At the PBE+U level, Ca3InNiO6 (space group R-3c) (remark: another spin order may be lower) shows a total magnetic moment of 1.00 μB/formula unit.

According to PBE, La2IrSi2 (space group P4/mbm) has a net magnetisation per formula unit of 0.00 μ_B.

At the r2SCAN+U level, Cr2NiO6Zr (space group P-3m1) (remark: the magnetic order is undecided) shows a magnetic moment per formula unit of 8.0 μB.

At the r²SCAN level, MgHg2 (space group P4/nmm) shows a total magnetic moment of 0.00 μB per formula unit.

At the r2SCAN+U level, β-cobalt oxide hydroxide shows a net magnetisation per formula unit of 0.00 μ_B.

According to r2SCAN+rVV10, Cd4In2MnTe8 (space group I-4m2) has a magnetic moment of 0.00 μB per formula unit.

According to r2SCAN+rVV10, O7SiTa2 (space group P2/c) has a net magnetic moment of 0.00 μB per formula unit.

According to r²SCAN, CoMoTiV (space group F-43m) has a magnetic moment of 0.00 μB per formula unit.

According to PBEsol, CsGdS2 (space group R-3m) (remark: other calculations of this phase find no net moment) has a net magnetisation per formula unit of 7.0 μ_B.

According to r²SCAN, Al5Mn (space group P-62m) has a magnetic moment per formula unit of 0.00 μB.

At the r²SCAN level, AlBa2BiS5 (space group Pnma) shows a total magnetic moment of 0.00 μB per formula unit.

According to r2SCAN+rVV10, Na3RbTl (space group Cmmm) (remark: the magnetic order is undecided) has a magnetic moment of 0.01 μB/formula unit.

According to optB88-vdW, CoIr (space group P4/mmm) (remark: other calculations of this phase find no net moment) has a total spin moment per formula unit of 0.97 μB.

At the r2SCAN+rVV10 level, Cl6RbRu (space group C2/c) shows a total spin moment of 0.00 μB per formula unit.

According to r²SCAN, H2Rh7Sn3 (space group Cmmm) has a magnetic moment of 0.00 μB/formula unit.

According to r²SCAN, AlRh2V (space group I4/mmm) has a net magnetic moment of 1.07 μB/formula unit.

At the PBEsol level, ZnFe7N2 (space group I4/mmm) (remark: doubtful: two programs disagree under PBEsol; another spin order may be lower) shows a net magnetic moment of 15.31 μB/formula unit.

According to PBEsol, AuRh2Zr (space group P4/mmm) has a total magnetic moment of 0.00 μB/formula unit.

At the HSE06 level, K2Na4(O2)3 (space group P-6m2) shows a magnetic moment of 0.00 μB per formula unit.

According to r2SCAN+U, Au2Co2O5 (space group Cm) has a magnetic moment of 0.00 μB/formula unit.

According to r2SCAN+rVV10, AcBrS (space group F-43m) has a magnetic moment of 0.00 μB/formula unit.

At the r²SCAN level, LuPdSc (space group Pnma) shows a total moment μ_tot of 0.00 μB per formula unit.

At the r²SCAN level, FeLaN2 (space group P3121) shows a total spin moment of 0.00 μB per formula unit.

At the r2SCAN+rVV10 level, AgRb2S4Ta (space group Fddd) shows a magnetic moment of 0.00 μB per formula unit.